{"compound": "AlCoCrRu", "space_group": "F-43m, cubic", "method": "r2SCAN meta-GGA", "calculated E_g^dir [eV]": 0.17}